According to r2SCAN+U, monoclinic Cr₃LaO₆ (C2/m, monoclinic) (remark: the crystal is unstable) has an energy given off in reacting with ice of 0.70 eV per molecule.